crystal; symmetry; functional; result
BaPuP2O8; C2/m; r2SCAN+U; "first-neighbor distance r(P–O) 1.51 Å; first-neighbor distance r(Pu–O) 2.20 Å; first-neighbor distance r(Ba–O) 2.77 Å"
Co3Ga; Pmmn; DFT-r2SCAN; "smallest cobalt–cobalt separation d_min 2.44 Å; first-neighbor distance r(Co–Ga) 2.48 Å"
Ga2EuTe4; Cccm; r2SCAN+rVV10; "first-neighbor distance r(Ga–Te) 2.62 Å; first-neighbor distance r(Eu–Te) 3.40 Å"
Sr2Mg4Ga3Al; P-4m2; DFT-r2SCAN; "first-neighbor distance r(Mg–Ga) 2.70 Å; first-neighbor distance r(Mg–Al) 2.80 Å; first-neighbor distance r(Sr–Ga) 3.47 Å"
C14H15N3O4S; P-1; r2SCAN+rVV10; "first-neighbor distance r(H–N) 1.02 Å; first-neighbor distance r(C–H) 1.08 Å; first-neighbor distance r(C–O) 1.23 Å; first-neighbor distance r(O–N) 1.23 Å; first-neighbor distance r(C–N) 1.33 Å; smallest carbon–carbon separation d_min 1.36 Å"
La3Te5; P6_3/mcm; r2SCAN+rVV10; "smallest tellurium–tellurium separation d_min 3.21 Å; first-neighbor distance r(La–Te) 3.23 Å"
AlLa2N3; C2/c; DFT-r2SCAN; "first-neighbor distance r(Al–N) 1.85 Å; first-neighbor distance r(La–N) 2.49 Å"
Cd2GeI6; R-3m; r2SCAN+rVV10; "first-neighbor distance r(Cd–I) 2.99 Å; first-neighbor distance r(Ge–I) 3.00 Å"